r²SCAN gives tetragonal ZnIn<sub>2</sub>SnP<sub>4</sub> (I-42m) a rms displacement at 298 K (P, c) of 0.090 Å and a rms displacement at 298 K (P, perpendicular to c) of 0.090 Å. r2SCAN+rVV10 predicts that a WSe<sub>2</sub>(0001) [P6<sub>3</sub>/mmc]/MgO(100) [Fm-3m] junction has a work of separation of 0.42 J/m², a shortest distance across of 3.09 Å and an interface dipole of -0.09 eV. PET-OMAD-S (machine-learned potential) gives trigonal Sr<sub>3</sub>Ag<sub>2</sub>Mg<sub>2</sub>P<sub>4</sub> (P-3m1) (+2% biaxial strain in the (10-10) plane, other dimensions held) a lowest optical phonon at the zone centre (negative if imaginary) of 51.24 cm⁻¹. PET-MAD-S 1.6 (machine-learned potential) predicts that a 2D sheet of WMo₂ReS₈ (uniaxially strained by +1% along a shortest lattice vector) has an energy relative to the unstrained cell of 1.104 meV/atom and a uniaxial stress, positive in tension of 1.160 N/m. r²SCAN gives tetragonal FePd<sub>3</sub>Pt<sub>4</sub> (I4/mmm) a unscreened plasma energy of free electrons of 5.42 eV, a least unscreened plasma energy over polarisations of 4.23 eV, a plasmonic quality −ε1/ε2 at 633 nm of 0.71, a sunlight absorbed by an opaque piece of 25 %, a daylight through a 10 nm film of 17 % and a width of hyperbolic range of 0.00 eV. r2SCAN with HSE06 band edges predicts that Cl on O's site in Pb2B2O5 (P1) (site 1a at 0.9 0.43 0.41, in the growth that favours it most) has a formation energy with Fermi level at valence band top (charge +1) of -1.17 eV and a formation energy with Fermi level at valence band top (charge -1) of 5.40 eV. r²SCAN predicts that La2PtZn3 (Pmm2) has an electrons per atom (filled shells, La 5d) of 2.5, a band centre from the Fermi level (filled shells, La 5d) of -2.24 eV, an electrons per atom (filled shells, La 4f) of 0.2, a band centre from the Fermi level (filled shells, La 4f) of -1.68 eV, an electrons per atom (filled shells, Pt 5d) of 9.1 and a band centre from the Fermi level (filled shells, Pt 5d) of -3.36 eV. r2SCAN+rVV10 gives the Ga<sub>Ti</sub> defect in ilmenite nickel titanium oxide (1 in 8) (remark: not the ground state) a net spin moment of the cell of 15 μB and a largest spin moment on one atom of 1.641 μB. r2SCAN+rVV10 predicts that orthorhombic NaAgMgI<sub>4</sub> (Imma) has a formation energy of -0.98 eV/atom. r²SCAN predicts that lanthanum hafnium oxide pyrochlore has a net magnetic moment of 0.00 μB/atom. GGA-PBEsol predicts that hexagonal Pd<sub>3</sub>Ni<sub>3</sub>GeSi<sub>2</sub> (P-6) has a density of states within about 0.2 eV of the Fermi level of 0.260 states/eV per atom, a shear modulus (Hill average) of 65.22 GPa, a Young's modulus (Hill average) of 176.6 GPa, an elastic constant C11 of 277.1 GPa, an elastic constant C12 of 145.2 GPa and an elastic constant C13 of 183.9 GPa. r²SCAN predicts that orthorhombic MnAg<sub>5</sub> (Cmmm) has a formation energy of 0.03 eV/atom. r²SCAN predicts that the (130) surface of Y2MnS4 (Cmc21) (ending in S over Y and S) has a surface energy of 0.61 J/m2. r2SCAN+rVV10 gives hexagonal Rb<sub>4</sub>K<sub>2</sub>BiSb (P-6m2) a distance to the next valence band of 0.00 eV. r2SCAN+rVV10 predicts that NdMo6Se8 (R-3) (remark: 4f moments left out) has a net magnetic moment of 0.00 μB/atom. r²SCAN gives hexagonal Zr<sub>6</sub>Ga<sub>2</sub>B (P-62m) (remark: metallic, and in good metals electrons carry most of the heat) a bulk over shear modulus of 1.96, a longitudinal sound speed of 5.36 km/s, a transverse sound speed of 2.96 km/s, a mean sound speed of 3.29 km/s, a Debye temperature of 365 K and a minimum lattice thermal conductivity of 0.87 W/(m K). r²SCAN gives orthorhombic SrAg<sub>2</sub>Al<sub>10</sub> (Fmmm) an elastic constant (C11) of 129 GPa, an elastic constant (C12) of 52.1 GPa, an elastic constant (C13) of 58.1 GPa, an elastic constant (C22) of 131 GPa, an elastic constant (C23) of 56.8 GPa and an elastic constant (C33) of 101 GPa. r²SCAN predicts that Cu2CdGeSe2S2 (C2) has a mean Bader charge (Cu) of 0.48 e, a mean Bader charge (Cd) of 0.87 e, a mean Bader charge (Ge) of 1.16 e, a mean Bader charge (Se) of -0.66 e and a mean Bader charge (S) of -0.84 e. r2SCAN+rVV10 gives orthorhombic RbPbBi (Imm2) a states at the Fermi level of 0.19 per eV per atom. r2SCAN+U predicts that CaLaFeTiO6 (Pc) (at 600 K) has a frequency below which heat is carried (50%) of 62 cm-1 and a frequency below which heat is carried (90%) of 291 cm-1. r²SCAN gives monoclinic LaCuTe<sub>2</sub> (P2<sub>1</sub>/c) a r2SCAN gap without the coupling of 0.87 eV. r²SCAN gives orthorhombic AgCuRuO<sub>4</sub> (Imma) a calculated band gap of 0.00 eV. r²SCAN predicts that cubic Cs<sub>2</sub>LiMn(CN)<sub>6</sub> (Fm-3m) has a field gradient Vzz (Cs) of -0.85 ×10²¹ V/m², a field gradient's asymmetry (Cs) of 0.00, a quadrupole coupling size (Cs) of 0.071 MHz, a highest NQR line (Cs) of 0.015 MHz, a field gradient Vzz (Li) of 0.007 ×10²¹ V/m² and a field gradient's asymmetry (Li) of 0.00. PET-OMAD-S (machine-learned potential) predicts that hexagonal BaCuAs (P6<sub>3</sub>/mmc) has a volume of 24.4 Å³/atom. PET-OMat-S (machine-learned potential) predicts that trigonal SrGa<sub>2</sub>H<sub>2</sub> (P-3m1) has a formation energy of -0.41 eV/atom. r2SCAN+rVV10 predicts that rhombohedral YMo<sub>6</sub>Te<sub>8</sub> (R-3) has a states at Fermi level with spin-orbit coupling of 0.50 per eV per atom. HSE predicts that monoclinic KCoVCl<sub>6</sub> (C2) has a calculated band gap of 2.95 eV. r2SCAN shifted to the HSE06 gap predicts that monoclinic Rb<sub>3</sub>Ba<sub>2</sub>PaO<sub>6</sub> (C2/m) has an onset of direct absorption at 1 per μm of 4.80 eV, a calculated onset above band gap of 0.26 eV, an onset of direct absorption at 10 per μm of 5.52 eV, a direct absorption at 589 nm of 0.00 per μm and an efficiency of an ideal solar cell 0.5 μm thick by direct absorption of 0.0 %. r²SCAN gives orthorhombic Sr<sub>3</sub>In<sub>2</sub>Ge<sub>2</sub> (Immm) an interband ε2 (0.5 eV) of 5.5, an interband ε2 (0.75 eV) of 7.2, an interband ε2 (1 eV) of 12, an interband ε2 (1.25 eV) of 13, an interband ε2 (1.5 eV) of 12 and an interband ε2 (2 eV) of 14. r²SCAN predicts that orthorhombic K<sub>4</sub>Zn<sub>2</sub>SnGe (Amm2) has a calculated band gap of 0.48 eV. r²SCAN gives monoclinic Gd<sub>4</sub>Ga<sub>2</sub>O<sub>9</sub> (P2<sub>1</sub>/c) (at 600 K) a frequency below which heat is carried (50%) of 34 cm-1 and a frequency below which heat is carried (90%) of 103 cm-1. r²SCAN predicts that hexagonal Sc<sub>4</sub>AlC<sub>2</sub>S (P-6m2) has an interband ε2 (3 eV) of 8.8 and an interband ε2 (5 eV) of 7.3.